| crystal | space group | functional | result |
|---|---|---|---|
| Sc$_{3}$AlN$_{4}$ | I4/mmm | PET-OMAD-S (machine-learned potential) | lowest optical-branch frequency at the BZ center (negative for an imaginary mode) 103.2 cm-1; α$_{V}$/3 (300 K) 12.23 ×10⁻⁶ K⁻¹; CTE perpendicular to c at 300 K 15.21 ×10⁻⁶ K⁻¹; CTE ∥ c at 300 K 6.268 ×10⁻⁶ K⁻¹; overall Grueneisen parameter (T = 300 K) 2.670; constant-pressure heat capacity at 300 K 153.60 J/(mol K) |
| AsTeCl | P6$_{3}$mc | r²SCAN+D4, harmonic | ratio of the frequencies just above and just below the lowest phonon gap in r2SCAN (1 for a gapless spectrum) 1; r2SCAN zero-point vibrational energy 22.8 meV per atom; S$_{vib}$(298 K, r2SCAN) 123.6 J/(mol K); harmonic heat capacity at 298 K by r2SCAN 72.3 J/(mol K) |